DFT results

ε-titanium monoxide was studied in SevenNet-0 (machine-learned potential), where its cell volume V equals 63.43 Å³ and its number of atoms in the cell equals 6.

Ga3AlNAs3 [Pm] was studied in GFN1-xTB (tight binding), where its volume of the conventional unit cell equals 161.4 Å³, its number of formula units Z equals 1 and its volume per atom equals 20.17 Å³.

Within r2SCAN, Fe2Rh3Al [Cmmm] is found to have a unit cell volume of 160.0 Å³, a number of atoms in the cell of 12 and a volume per atom of 13.33 Å³.

Within r2SCAN, Sr4Sn4As3P [Cm] is found to have a cell volume of 709.6 Å³ and a number of formula units Z of 2.